Calculated properties

Q: What does PBEsol give for orthorhombic RbLiH2I4 in I222, No. 23?
A: The conventional cell volume is 527.9 Å³ and the number of formula units Z is 2.

Task: estimate the r2SCAN result for orthorhombic BaCuFeS3 in Ama2, No. 40.
Answer: unit cell volume (24 atoms) 532.8 Å³

Q: What does PBE give for cubic ZrLi in Pm-3m, No. 221?
A: The conventional cell volume is 38.07 Å³ and the number of atoms in the cell is 2.

Q: What does PET-OMAD-S (machine-learned potential) give for ScTaP2 in P4/mmm?
A: The volume of the unit cell is 65.93 Å³, the number of formula units Z is 1 and the volume per atom is 16.48 Å³.

Q: What does r2SCAN+rVV10 give for tetragonal MgZn4Te5 in I-4, No. 82?
A: The volume of the unit cell is 582.2 Å³, the number of formula units Z is 2 and the volume per atom is 29.11 Å³.

Q: What does r2SCAN+rVV10 give for monoclinic MoReON3H2 in Pm, No. 6?
A: The unit cell volume is 73.12 Å³ and the number of formula units Z is 1.

Task: estimate the r2SCAN result for triclinic ScBiSe3 in P-1, No. 2.
Answer: unit cell volume 564.3 Å³ and number of atoms in the cell 20

Task: estimate the MACE-MPA-0 (machine-learned potential) result for trigonal SrAl2SnO6 in P-3m1, No. 164.
Answer: cell volume V 123.6 Å³ and number of formula units Z 1

Task: estimate the PBEsol result for CaCoSn in P4/nmm.
Answer: unit cell volume (6 atoms) 129.3 Å³ and volume per atom 21.55 Å³

Q: What does r2SCAN give for tetragonal Ca2Ni3PdSb4 in P-4m2, No. 115?
A: The volume of the unit cell (Z = 1) is 203.7 Å³.

Task: estimate the r2SCAN result for LiNbIrIn in F-43m.
Answer: unit cell volume (Z = 4) 253.8 Å³

Q: What does vdW-DF2 give for tetragonal Ba2O in P4/nmm, No. 129?
A: The cell volume is 254.9 Å³, the number of formula units Z is 2 and the volume per atom is 42.49 Å³.